Calculated properties

When tetragonal Sc2SrF8 (I-42m, #121) (temperature: 300) is calculated with PET-MAD, anharmonic (SCPH), static frequency at 300 K, on a structure that the potential relaxed and DFT didn't, the static ω(Γ) of the lowest optical branch at T = 300 K (SCPH, MLIP) is 78 1/cm.